DFT results

Sr3AlAs3 (Cmce, No. 64), native Sr interstitial (Sr_i), at the chemical potential limit most favorable to the defect; r2SCAN+rVV10 with HSE06 band edges (remark: further charges may be stable); defect formation enthalpy with the Fermi energy at midgap 2.63 eV